Calculated properties

Crystal, Symmetry, Functional, Cell volume per atom [Å³ per atom]
tetragonal Sc4Bi2SeS, I-4m2, SevenNet-0 (machine-learned potential), 23.9